monoclinic NaAlS2 (C2/c, no. 15) by r²SCAN+rVV10 → unit cell volume (Z = 16) 1350 Å³
Sn3PbO8 (Immm) by PET-OMAD-S (machine-learned potential) → unit cell volume 304.2 Å³, number of atoms in the cell 24